DFT results

| Crystal | Symmetry | Theory | Remark | Result |
|---|---|---|---|---|
| K<sub>2</sub>Cu<sub>2</sub>MgCl<sub>6</sub> | C2/m | r²SCAN+rVV10 | - | convex hull distance ΔE<sub>hull</sub> 54 meV per atom; atomisation energy per atom 3.44 eV per atom; D<sub>calc</sub> 2.80 g cm⁻³ |
| Pr<sub>2</sub>(C<sub>2</sub>O<sub>4</sub>)(HPO<sub>3</sub>)<sub>2</sub>·4H<sub>2</sub>O | P-1 | DFT-r2SCAN | 4f levels left out | convex hull distance ΔE<sub>hull</sub> 118 meV per atom; D<sub>calc</sub> 2.94 g cm⁻³ |
| Ir<sub>4</sub>Ge<sub>5</sub> | P-4c2 | DFT-r2SCAN | - | convex hull distance ΔE<sub>hull</sub> 0.0 meV per atom; atomisation energy per atom 5.68 eV per atom; D<sub>calc</sub> 12.85 g cm⁻³; ΔE<sub>f</sub> with SOC -0.330 eV per atom |
| CaBiAlO<sub>4</sub> | Cmcm | DFT-r2SCAN | - | convex hull distance ΔE<sub>hull</sub> 104 meV per atom; atomisation energy per atom 5.26 eV per atom; D<sub>calc</sub> 5.69 g cm⁻³; ΔE<sub>f</sub> with SOC -2.432 eV per atom |
| Sr<sub>3</sub>O(OH)<sub>4</sub> | P-3m1 | r²SCAN+rVV10 | - | convex hull distance ΔE<sub>hull</sub> 40 meV per atom; atomisation energy per atom 4.60 eV per atom; D<sub>calc</sub> 3.56 g cm⁻³ |
| ErMoO<sub>4</sub>F | P2<sub>1</sub>/c | DFT-r2SCAN | 4f levels left out | convex hull distance ΔE<sub>hull</sub> 0.0 meV per atom; D<sub>calc</sub> 6.04 g cm⁻³ |
| Mn<sub>2</sub>VSbO<sub>6</sub> | P2<sub>1</sub>/c | r²SCAN+U | - | convex hull distance ΔE<sub>hull</sub> 35 meV per atom; D<sub>calc</sub> 5.80 g cm⁻³; ΔE<sub>f</sub> with SOC -2.041 eV per atom |
| Na<sub>4</sub>Ba<sub>2</sub>SrAs<sub>4</sub> | Immm | r²SCAN+rVV10 | - | convex hull distance ΔE<sub>hull</sub> 17 meV per atom; atomisation energy per atom 3.07 eV per atom; D<sub>calc</sub> 4.27 g cm⁻³ |
| Sr<sub>2</sub>CuO<sub>2</sub>F<sub>2</sub> | I4/mmm | r²SCAN+U | - | convex hull distance ΔE<sub>hull</sub> 47 meV per atom; D<sub>calc</sub> 5.17 g cm⁻³ |
| CoZrBr<sub>6</sub> | C2/c | r²SCAN+U+rVV10 | - | convex hull distance ΔE<sub>hull</sub> 3 meV per atom; D<sub>calc</sub> 4.50 g cm⁻³ |
| SrPu2Se4 | Cmcm | r²SCAN+rVV10 | - | convex hull distance ΔE<sub>hull</sub> 49 meV per atom; atomisation energy per atom 4.90 eV per atom; D<sub>calc</sub> 7.26 g cm⁻³; ΔE<sub>f</sub> with SOC -1.993 eV per atom |
| Cu<sub>3</sub>CdTi<sub>4</sub>O<sub>12</sub> | Im-3 | DFT-r2SCAN | - | convex hull distance ΔE<sub>hull</sub> 32 meV per atom; atomisation energy per atom 5.61 eV per atom; D<sub>calc</sub> 5.66 g cm⁻³ |